DFT results

At the r2SCAN level, RbBrO4 (space group Pnma) shows a field gradient Vzz (Rb) of -1.97 ×10²¹ V/m², a field gradient's asymmetry (Rb) of 0.29, a quadrupole coupling size (Rb) of 6.36 MHz, a highest NQR line (Rb) of 3.23 MHz, a field gradient Vzz (Br) of 0.50 ×10²¹ V/m² and a field gradient's asymmetry (Br) of 0.58.
At the r2SCAN level, AgBO2 (space group Cc) shows a field gradient Vzz (Ag) of -17.4 ×10²¹ V/m², a field gradient's asymmetry (Ag) of 0.28, a field gradient Vzz (B) of 2.60 ×10²¹ V/m², a field gradient's asymmetry (B) of 0.27, a quadrupole coupling size (B) of 2.55 MHz and a highest NQR line (B) of 1.29 MHz.
At the r²SCAN+rVV10 level, Ta3SiTe6 (space group Pnma) shows a field gradient Vzz (Si) of -7.19 ×10²¹ V/m² and a field gradient's asymmetry (Si) of 0.59.
According to r2SCAN, Ga3PdZr2 (space group Cm) has a field gradient Vzz (Pd) of 3.02 ×10²¹ V/m², a field gradient's asymmetry (Pd) of 0.39, a quadrupole coupling size (Pd) of 48.1 MHz and a highest NQR line (Pd) of 14.0 MHz.
According to r2SCAN, GaCr3C2 (space group P63/mmc) has a field gradient Vzz (Ga) of -14.6 ×10²¹ V/m², a field gradient's asymmetry (Ga) of 0.00, a quadrupole coupling size (Ga) of 60.5 MHz, a highest NQR line (Ga) of 30.3 MHz, a field gradient Vzz (C) of 0.43 ×10²¹ V/m² and a field gradient's asymmetry (C) of 0.00.
At the r2SCAN level, TlGeBrF6 (space group P1) shows a field gradient Vzz (Br) of -52.9 ×10²¹ V/m², a field gradient's asymmetry (Br) of 0.92, a quadrupole coupling size (Br) of 395 MHz and a highest NQR line (Br) of 223 MHz.
According to r2SCAN, GaAg2SbS4 (space group Pmn21) has a field gradient Vzz (Ag) of 4.69 ×10²¹ V/m², a field gradient's asymmetry (Ag) of 0.76, a field gradient Vzz (Ga) of -4.13 ×10²¹ V/m², a field gradient's asymmetry (Ga) of 0.68, a quadrupole coupling size (Ga) of 17.1 MHz and a highest NQR line (Ga) of 9.18 MHz.
According to r2SCAN, Sr2AlSnS5 (space group Cmc21) has a field gradient Vzz (Al) of -1.16 ×10²¹ V/m², a field gradient's asymmetry (Al) of 0.73, a quadrupole coupling size (Al) of 4.13 MHz, a highest NQR line (Al) of 1.14 MHz, a field gradient Vzz (Sn) of -5.72 ×10²¹ V/m² and a field gradient's asymmetry (Sn) of 0.35.
According to r2SCAN, KLiGa2H8 (space group R-3) has a field gradient Vzz (K) of 0.94 ×10²¹ V/m², a field gradient's asymmetry (K) of 0.00, a quadrupole coupling size (K) of 1.37 MHz, a highest NQR line (K) of 0.686 MHz, a field gradient Vzz (Li) of -0.011 ×10²¹ V/m² and a field gradient's asymmetry (Li) of 0.00.
According to r2SCAN, AlMgSr3 (space group Cmcm) has a field gradient Vzz (Mg) of -0.19 ×10²¹ V/m², a field gradient's asymmetry (Mg) of 0.02, a quadrupole coupling size (Mg) of 0.897 MHz, a highest NQR line (Mg) of 0.269 MHz, a field gradient Vzz (Al) of 0.40 ×10²¹ V/m² and a field gradient's asymmetry (Al) of 0.22.
According to r2SCAN, Au3Ag2Ca2 (space group C2/m) has a field gradient Vzz (Ca) of 1.51 ×10²¹ V/m², a field gradient's asymmetry (Ca) of 0.63, a quadrupole coupling size (Ca) of 1.49 MHz, a highest NQR line (Ca) of 0.306 MHz, a field gradient Vzz (Ag) of 4.46 ×10²¹ V/m² and a field gradient's asymmetry (Ag) of 0.85.
At the r2SCAN level, GaNbRh2 (space group I4/mmm) shows a field gradient Vzz (Rh) of -2.02 ×10²¹ V/m², a field gradient's asymmetry (Rh) of 0.00, a field gradient Vzz (Nb) of -1.12 ×10²¹ V/m², a field gradient's asymmetry (Nb) of 0.00, a quadrupole coupling size (Nb) of 8.69 MHz and a highest NQR line (Nb) of 1.45 MHz.
According to r2SCAN, In5NiMg (space group P4/mmm) has a field gradient Vzz (Mg) of 0.67 ×10²¹ V/m², a field gradient's asymmetry (Mg) of 0.00, a quadrupole coupling size (Mg) of 3.23 MHz, a highest NQR line (Mg) of 0.970 MHz, a field gradient Vzz (Ni) of -0.41 ×10²¹ V/m² and a field gradient's asymmetry (Ni) of 0.00.
At the r2SCAN level, Ca6In5Ga (space group Cmmm) shows a field gradient Vzz (Ga) of 0.68 ×10²¹ V/m², a field gradient's asymmetry (Ga) of 0.12, a quadrupole coupling size (Ga) of 2.83 MHz and a highest NQR line (Ga) of 1.42 MHz.
At the r²SCAN+rVV10 level, SrNa6I8 (space group Fm-3m) shows a field gradient Vzz (Na) of -0.046 ×10²¹ V/m², a field gradient's asymmetry (Na) of 0.86, a quadrupole coupling size (Na) of 0.114 MHz, a highest NQR line (Na) of 0.064 MHz and a field gradient Vzz (Sr) of 0.00 ×10²¹ V/m².
At the r²SCAN+rVV10 level, Cd3Se2S (space group Cc) shows a field gradient Vzz (S) of 0.48 ×10²¹ V/m², a field gradient's asymmetry (S) of 0.31, a quadrupole coupling size (S) of 0.797 MHz and a highest NQR line (S) of 0.405 MHz.
At the r²SCAN+rVV10 level, C10H12F4I2N2O2 (space group P21/c) shows a field gradient Vzz (O) of 25.0 ×10²¹ V/m², a field gradient's asymmetry (O) of 0.67, a quadrupole coupling size (O) of 15.5 MHz, a highest NQR line (O) of 4.32 MHz, a field gradient Vzz (N) of 3.89 ×10²¹ V/m² and a field gradient's asymmetry (N) of 0.56.
At the r2SCAN level, PdK2CsF5 (space group P4/mbm) shows a field gradient Vzz (Cs) of -8.34 ×10²¹ V/m², a field gradient's asymmetry (Cs) of 0.00, a quadrupole coupling size (Cs) of 0.691 MHz, a highest NQR line (Cs) of 0.148 MHz, a field gradient Vzz (K) of -2.04 ×10²¹ V/m² and a field gradient's asymmetry (K) of 0.73.
At the r2SCAN level, TaZrScO6 (space group P42nm) shows a field gradient Vzz (Sc) of 2.13 ×10²¹ V/m², a field gradient's asymmetry (Sc) of 0.29, a quadrupole coupling size (Sc) of 11.4 MHz, a highest NQR line (Sc) of 2.41 MHz, a field gradient Vzz (Zr) of 6.42 ×10²¹ V/m² and a field gradient's asymmetry (Zr) of 0.50.
According to r2SCAN, CoSi64 (space group R-3m) has a field gradient Vzz (Co) of 21.0 ×10²¹ V/m², a field gradient's asymmetry (Co) of 0.00, a quadrupole coupling size (Co) of 214 MHz and a highest NQR line (Co) of 45.8 MHz.
According to r²SCAN+U, WHfO4 (space group Cmmm) has a field gradient Vzz (Hf) of 16.6 ×10²¹ V/m², a field gradient's asymmetry (Hf) of 0.11, a quadrupole coupling size (Hf) of 1356 MHz, a highest NQR line (Hf) of 290 MHz, a field gradient Vzz (W) of -34.7 ×10²¹ V/m² and a field gradient's asymmetry (W) of 0.99.
According to r2SCAN, SnZnLaH (space group P4/nmm) has a field gradient Vzz (La) of 4.88 ×10²¹ V/m², a field gradient's asymmetry (La) of 0.00, a quadrupole coupling size (La) of 24.3 MHz, a highest NQR line (La) of 5.21 MHz, a field gradient Vzz (Zn) of -2.73 ×10²¹ V/m² and a field gradient's asymmetry (Zn) of 0.00.
According to r2SCAN, AuAgLa (space group P-6m2) has a field gradient Vzz (La) of 3.92 ×10²¹ V/m², a field gradient's asymmetry (La) of 0.00, a quadrupole coupling size (La) of 19.5 MHz, a highest NQR line (La) of 4.19 MHz, a field gradient Vzz (Ag) of 13.6 ×10²¹ V/m² and a field gradient's asymmetry (Ag) of 0.00.
According to r²SCAN+rVV10, YLiRbCl5 (space group C2/c) has a field gradient Vzz (Rb) of 4.74 ×10²¹ V/m², a field gradient's asymmetry (Rb) of 0.36, a quadrupole coupling size (Rb) of 15.3 MHz, a highest NQR line (Rb) of 7.82 MHz, a field gradient Vzz (Li) of 0.034 ×10²¹ V/m² and a field gradient's asymmetry (Li) of 0.91.